Simulation summary

When Cs2 Fe1 O4 Ti1 (Cmc2₁, No. 36) is calculated with r2SCAN+U, the net moment is 0.00 μB per formula unit.
When Ir2Co (C2/m) is calculated with DFT (PBEsol) (remark: other calculations of this phase find no net moment), the net moment is 1.61 μB per formula unit.
When At3 Cs1 Ti1 (P6₃/mmc, No. 194) is calculated with r2SCAN+rVV10, the net moment is 0.00 μB per formula unit.
When Ag2 In1 Lu1 (Fm-3m, No. 225) is calculated with r2SCAN meta-GGA, the net moment is 0.00 μB per formula unit.
When Cd3 Lu1 Ni1 (Pm-3m, No. 221) is calculated with DFT (PBE), the net moment is 0.00 μB per formula unit.
When Al3 Hf2 Zr2 (P6/mmm, No. 191) is calculated with DFT (PBE), the net moment is 0.00 μB per formula unit.
When KHf2S4 (P21/m) is calculated with DFT (PBEsol), the net moment is 0.00 μB per formula unit.
We ran r2SCAN meta-GGA on CaRuO3 (Imma) (remark: another spin order may be lower) and found that its net moment is 2.0 μB per formula unit.
When SrRh4Zn8 (I4/mmm) is calculated with r2SCAN meta-GGA, the net moment is 0.00 μB per formula unit.
We ran r2SCAN meta-GGA on Sr2LuNbO6 (I4mm) and found that its net moment is 0.00 μB per formula unit.
When As5 Rh3 W1 (P2₁/c, No. 14) is calculated with r2SCAN+rVV10, the net moment is 0.00 μB per formula unit.
We ran r2SCAN meta-GGA on K1 Pb1 Pd1 (Pnma, No. 62) and found that its net moment is 0.00 μB per formula unit.
When F2 O1 Rb1 Sc1 (I4/mmm, No. 139) is calculated with DFT (PBE), the net moment is 0.00 μB per formula unit.
When In1 K1 S6 Sn2 (Cm, No. 8) is calculated with r2SCAN+rVV10, the net moment is 0.00 μB per formula unit.
We ran DFT (PBE) on Li3In (R-3m) and found that its net moment is 0.00 μB per formula unit.
We ran r2SCAN+rVV10 on Po1 Sc1 (P6₃/mmc, No. 194) and found that its net moment is 0.00 μB per formula unit.
We ran r2SCAN meta-GGA on Ac1 Cu1 Se2 (Cmc2₁, No. 36) and found that its net moment is 0.00 μB per formula unit.
When Co1 Cu1 Ni2 (P2/m, No. 10) is calculated with DFT (PBEsol) (remark: another spin order may be lower), the net moment is 2.59 μB per formula unit.
When Ac1 Mn1 O6 Te1 (P-31m, No. 162) is calculated with r2SCAN meta-GGA (remark: not the ground state), the net moment is 3.00 μB per formula unit.
When Cu1 Ga3 Sm1 (I4mm, No. 107) is calculated with r2SCAN meta-GGA (remark: 4f moments left out), the net moment is 0.00 μB per formula unit.
When Co1 Cu1 (P-6m2, No. 187) is calculated with WC, the net moment is 1.56 μB per formula unit.
We ran r2SCAN meta-GGA on Cu4 S1 Se5 (Pmmn, No. 59) and found that its net moment is 0.00 μB per formula unit.
When awaruite (Ni₃Fe) is calculated with DFT (PBEsol), the net moment is 4.66 μB per formula unit.
We ran rev-vdW-DF2 on beta-PtO₂ (Pnnm, No. 58) and found that its net moment is 0.00 μB per formula unit.
When In2 Pt2 Sc1 (P-3m1, No. 164) is calculated with r2SCAN meta-GGA, the net moment is 0.00 μB per formula unit.
We ran r2SCAN meta-GGA on Ni14CuSi (Amm2) and found that its net moment is 8.55 μB per formula unit.
We ran optB88-vdW on Co3 Fe3 Mn1 Pt1 (P4mm, No. 99) (remark: not the ground state) and found that its net moment is 14.96 μB per formula unit.
When Li2 Mn2 Ni9 O24 Zn11 (P-3m1, No. 164) is calculated with r2SCAN+U (remark: the magnetic order is undecided), the net moment is 2.00 μB per formula unit.
We ran DFT (PBEsol) on VCuI2F (P2/m) and found that its net moment is 0.00 μB per formula unit.
When Al1 Fe1 I2 Y2 (Cm, No. 8) is calculated with GAM (remark: another spin order may be lower), the net moment is 1.45 μB per formula unit.
We ran r2SCAN meta-GGA on Al1 Cu3 Nb2 (P6₃/mmc, No. 194) and found that its net moment is 1.70 μB per formula unit.
We ran r2SCAN meta-GGA on F4 K1 Tl1 (P2₁/m, No. 11) and found that its net moment is 0.00 μB per formula unit.